Computed values

crystal	space group	theory	result
Mn<sub>2</sub>Fe<sub>3</sub>Zn	P4/mmm	r²SCAN	shear modulus 58.6 GPa; Young modulus 151 GPa; Poisson's ratio 0.29; ρ 7.38 g/cc; incompressibility K 120 GPa; elastic anisotropy (universal index) 5.0
Na<sub>3</sub>WO<sub>4</sub>Cl	P4/nmm	r²SCAN	shear modulus 24.1 GPa; Young modulus 60.2 GPa; Poisson's ratio 0.25; ρ 3.95 g/cc; incompressibility K 39.9 GPa; elastic anisotropy (universal index) 0.07
La<sub>3</sub>Ag<sub>4</sub>Si<sub>4</sub>	Immm	r²SCAN	shear modulus 45.8 GPa; Young modulus 117 GPa; Poisson's ratio 0.28; ρ 6.74 g/cc; incompressibility K 86.5 GPa; elastic anisotropy (universal index) 0.34
NbCoRhGa	F-43m	r²SCAN	shear modulus 74.8 GPa; Young modulus 200 GPa; Poisson's ratio 0.34; ρ 9.50 g/cc; incompressibility K 208 GPa; elastic anisotropy (universal index) 1.6
C<sub>38</sub>H<sub>32</sub>As<sub>2</sub>	C2	r²SCAN+rVV10	shear modulus 2.7 GPa; Young modulus 7.3 GPa; Poisson's ratio 0.38; ρ 1.43 g/cc; incompressibility K 9.9 GPa; elastic anisotropy (universal index) 3.1
SrCa<sub>4</sub>Zn	P4/mmm	r²SCAN	shear modulus 11.3 GPa; Young modulus 28.4 GPa; Poisson's ratio 0.26; ρ 2.26 g/cc; incompressibility K 19.6 GPa; elastic anisotropy (universal index) 0.53
WFe2B	Cmcm	r²SCAN	shear modulus 158 GPa; Young modulus 394 GPa; Poisson's ratio 0.25; ρ 12 g/cc; incompressibility K 257 GPa; elastic anisotropy (universal index) 0.37
BaIr2In5	Immm	r²SCAN	shear modulus 28.5 GPa; Young modulus 74.2 GPa; Poisson's ratio 0.30; ρ 9.33 g/cc; incompressibility K 58.9 GPa; elastic anisotropy (universal index) 0.54
Mn<sub>3</sub>Al<sub>4</sub>Si<sub>2</sub>	C2	r²SCAN	shear modulus 85.1 GPa; Young modulus 195 GPa; Poisson's ratio 0.14; ρ 4.69 g/cc; incompressibility K 90.4 GPa; elastic anisotropy (universal index) 0.48
CsHf<sub>3</sub>ZrN<sub>5</sub>	R3m	r²SCAN+rVV10	shear modulus 100 GPa; Young modulus 251 GPa
TiPtAl	P6<sub>3</sub>/mmc	r²SCAN	shear modulus 56.2 GPa; Young modulus 152 GPa; Poisson's ratio 0.35; ρ 9.76 g/cc; incompressibility K 164 GPa; elastic anisotropy (universal index) 1.0
Nb6VNi	I4/mmm	r²SCAN	shear modulus 44.1 GPa; Young modulus 122 GPa; Poisson's ratio 0.38; ρ 8.34 g/cc; incompressibility K 172 GPa; elastic anisotropy (universal index) 0.09
W<sub>4</sub>O<sub>13</sub>	P1	r²SCAN	shear modulus 39 GPa; Young modulus 104 GPa
La4RuCd	F-43m	r²SCAN	shear modulus 15.2 GPa; Young modulus 41.4 GPa; Poisson's ratio 0.36; ρ 7.12 g/cc; incompressibility K 49.3 GPa; elastic anisotropy (universal index) 0.01
FeCoAl<sub>2</sub>	P4/mmm	r²SCAN	shear modulus 107 GPa; Young modulus 250 GPa; Poisson's ratio 0.17; ρ 5.95 g/cc; incompressibility K 126 GPa; elastic anisotropy (universal index) 0.56
Ba4Y2Cu6NiO15	Cm	r²SCAN+U	shear modulus 56.6 GPa; Young modulus 147 GPa; Poisson's ratio 0.30; ρ 6.26 g/cc; incompressibility K 121 GPa; elastic anisotropy (universal index) 0.95
ScZr2NiCu2Al3	Amm2	r²SCAN	shear modulus 66.9 GPa; Young modulus 171 GPa; Poisson's ratio 0.28; ρ 5.60 g/cc; incompressibility K 127 GPa; elastic anisotropy (universal index) 0.84
Pt3GeBi2	Cmcm	r²SCAN	shear modulus 32.3 GPa; Young modulus 89.2 GPa; Poisson's ratio 0.38; ρ 14.3 g/cc; incompressibility K 121 GPa; elastic anisotropy (universal index) 0.61
Na2MoO3(SeO3)	P213	r²SCAN	shear modulus 24.9 GPa; Young modulus 63.4 GPa; Poisson's ratio 0.27; ρ 3.63 g/cc; incompressibility K 47.0 GPa; elastic anisotropy (universal index) 0.35
SrCaZnSbAs	Cmc2<sub>1</sub>	r²SCAN+rVV10	shear modulus 26.5 GPa; Young modulus 66.8 GPa; Poisson's ratio 0.26; ρ 4.70 g/cc; incompressibility K 45.6 GPa; elastic anisotropy (universal index) 0.44
NaHg<sub>2</sub>	P6/mmm	r²SCAN	shear modulus 12 GPa; Young modulus 31 GPa
AlMoSbO6	P-31c	r²SCAN	shear modulus 109 GPa; Young modulus 282 GPa; Poisson's ratio 0.29; ρ 5.97 g/cc; incompressibility K 226 GPa; elastic anisotropy (universal index) 0.15
Sr<sub>2</sub>PdO<sub>3</sub>	Immm	r²SCAN	shear modulus 63 GPa; Young modulus 159 GPa
Ba8NiAgAu2	P2/m	r²SCAN	shear modulus 6.8 GPa; Young modulus 17.9 GPa; Poisson's ratio 0.31; ρ 4.78 g/cc; incompressibility K 15.8 GPa; elastic anisotropy (universal index) 0.37